Calculated properties

rhombohedral Cr2VHf2N5 [R3m] / SevenNet-l3i5 (machine-learned potential) / unit cell volume (hexagonal axes, Z = 3) 296.3 Å³ / volume per atom 9.876 Å³
SrGaSiH [P3m1] / DFT-PBE / unit cell volume 75.92 Å³ / number of atoms in the cell 4 / volume per atom 18.98 Å³
K2HfNbO6 [Fm-3m] / MS0 / volume of the conventional unit cell (Z = 4) 538.1 Å³
wurtzite LiCl / DFT-PBE / unit-cell volume (4 atoms) 83.65 Å³
YNbO3 [Pca21] / DFT-r2SCAN / volume of the unit cell 255.2 Å³ / number of formula units Z 4 / volume per atom 12.76 Å³
orthorhombic ZrGeSi [F222] / r²SCAN+rVV10 / volume of the unit cell (24 atoms) 412.7 Å³
Cr2Ge3O12 [P21/c] / r²SCAN+rVV10 / unit cell volume (34 atoms) 330.8 Å³
tetragonal Ga6ZnCa [P4/mmm] / DFT-PBEsol / cell volume V 146.4 Å³ / number of formula units Z 1
orthorhombic CrScO3 [Pnma] / DFT-PBE / cell volume V 202.0 Å³ / number of atoms in the cell 20
monoclinic SnKCsS3 [C2/m] / r²SCAN+rVV10 / cell volume 778.3 Å³ / number of atoms in the cell 24
hexagonal InAgGd [P-62m] / DFT-PBEsol / volume of the unit cell 206.2 Å³ / number of formula units Z 3
cubic TiBaO3 / DFT-PBE / unit cell volume 65.42 Å³ / number of atoms in the cell 5 / volume per atom 13.08 Å³